Simulation summary

When Ti2GeSi3 (space group C2, No. 5) is calculated with PBEsol, the cell volume V is 170.5 Å³ and the number of atoms in the cell is 12.